Calculated properties

According to PET-MAD-S 1.6 (machine-learned potential), Cd4Zn2Se2Te3S [P1] has a S-wave velocity of the polycrystalline material of 1.759 km s⁻¹ and an elastic Debye temperature θ_D of 191.5 K.